* In2CrF8 (C2/m): r2SCAN+U F 2p PDOS per atom integrated over occupied states 5.6, normalized first moment of the occupied F 2p projected density of states about the VBM -6.19 eV
* Y3Mg7Pt4 (No. 12): r²SCAN Y 4d PDOS per atom integrated over occupied states 2.2, occupied Y 4d band centre relative to EF -2.39 eV, Pt 5d PDOS per atom integrated over occupied states 9.3, occupied Pt 5d band centre relative to EF -3.50 eV
* Y3Pd4Ge6 (No. 11): r²SCAN Y 4d PDOS per atom integrated over occupied states 2.0, occupied Y 4d band centre relative to EF -2.67 eV, Pd 4d PDOS per atom integrated over occupied states 9.2, occupied Pd 4d band centre relative to EF -4.10 eV, Ge 4s PDOS per atom integrated over occupied states 1.4, occupied Ge 4s band centre relative to EF -8.97 eV
* Ba8PtAgAu2 (No. 10): r²SCAN Au 5d PDOS per atom integrated over occupied states 9.8, occupied Au 5d band centre relative to EF -4.86 eV
* Rh3Cu5 (No. 166): r²SCAN Rh 4d PDOS per atom integrated over occupied states 8.4, occupied Rh 4d band centre relative to EF -2.65 eV, Cu 3d PDOS per atom integrated over occupied states 9.7, occupied Cu 3d band centre relative to EF -2.74 eV
* Ti3Ru4In (No. 166): r²SCAN Ti 3d PDOS per atom integrated over occupied states 2.7, occupied Ti 3d band centre relative to EF -2.18 eV, Ru 4d PDOS per atom integrated over occupied states 7.4, occupied Ru 4d band centre relative to EF -2.26 eV, In 5s PDOS per atom integrated over occupied states 1.1, occupied In 5s band centre relative to EF -6.47 eV
* Pt2NiIn (P4/mmm): r²SCAN Pt 5d PDOS per atom integrated over occupied states 9.0, occupied Pt 5d band centre relative to EF -3.36 eV, Ni 3d PDOS per atom integrated over occupied states 8.8, occupied Ni 3d band centre relative to EF -1.59 eV, In 5s PDOS per atom integrated over occupied states 1.2, occupied In 5s band centre relative to EF -6.59 eV
* V2Ru (No. 12): r²SCAN V 3d PDOS per atom integrated over occupied states 3.9, occupied V 3d band centre relative to EF -2.12 eV, Ru 4d PDOS per atom integrated over occupied states 7.3, occupied Ru 4d band centre relative to EF -3.49 eV
* Ni5Pt7 (No. 25): r²SCAN Ni 3d PDOS per atom integrated over occupied states 8.7, occupied Ni 3d band centre relative to EF -2.33 eV, Pt 5d PDOS per atom integrated over occupied states 9.0, occupied Pt 5d band centre relative to EF -3.58 eV
* SrEu2SbBr3 (No. 123): r2SCAN+rVV10 Sb 5p PDOS per atom integrated over occupied states 4.3, occupied Sb 5p band centre relative to EF -2.19 eV, Br 4p PDOS per atom integrated over occupied states 5.5, occupied Br 4p band centre relative to EF -5.10 eV
* V7Al45 (No. 12): r²SCAN V 3d PDOS per atom integrated over occupied states 4.3, occupied V 3d band centre relative to EF -1.67 eV, Al 3p PDOS per atom integrated over occupied states 2.1, occupied Al 3p band centre relative to EF -4.07 eV
* Pb2MgSnS5 (No. 36): r2SCAN+rVV10 Pb 6s PDOS per atom integrated over occupied states 1.9, normalized first moment of the occupied Pb 6s projected density of states about the VBM -6.96 eV, Pb 6p PDOS per atom integrated over occupied states 1.5, Sn 5s PDOS per atom integrated over occupied states 1.2, normalized first moment of the occupied Sn 5s projected density of states about the VBM -9.01 eV, Sn 5p PDOS per atom integrated over occupied states 2.0
* Ca2Pt5Si2 (No. 123): r²SCAN Pt 5d PDOS per atom integrated over occupied states 9.1, occupied Pt 5d band centre relative to EF -3.52 eV, Si 3p PDOS per atom integrated over occupied states 3.0, occupied Si 3p band centre relative to EF -4.45 eV
* CaCe2RhPt2Pb3 (No. 38): r²SCAN Pt 5d PDOS per atom integrated over occupied states 9.0, occupied Pt 5d band centre relative to EF -3.29 eV, Pb 6s PDOS per atom integrated over occupied states 1.6, occupied Pb 6s band centre relative to EF -8.95 eV, Pb 6p PDOS per atom integrated over occupied states 2.7, occupied Pb 6p band centre relative to EF -2.59 eV
* Ni4GeB (C2/c): r²SCAN B 2p PDOS per atom integrated over occupied states 2.7, occupied B 2p band centre relative to EF -5.49 eV
* CaSn2Bi (P4/mmm): r2SCAN+rVV10 Sn 5s PDOS per atom integrated over occupied states 1.7, occupied Sn 5s band centre relative to EF -6.86 eV, Sn 5p PDOS per atom integrated over occupied states 2.7, occupied Sn 5p band centre relative to EF -2.86 eV, Bi 6s PDOS per atom integrated over occupied states 1.9, occupied Bi 6s band centre relative to EF -11.07 eV